Computed values

La2Pt4ZnAg3 in C222, #21 by r²SCAN+SOC → volume of the conventional unit cell (Z = 2) 408.7 Å³